First-principles data

Task: estimate the SevenNet-l3i5 (machine-learned potential) result for NbCrC [P3m1].
Answer: unit cell volume (Z = 1) 36.86 Å³

Task: estimate the PBEsol+D3(BJ) result for triclinic Cu$_{2}$CdGeS$_{2}$Te$_{2}$ [P1].
Answer: unit cell volume 180.6 Å³, number of formula units Z 1 and volume per atom 22.57 Å³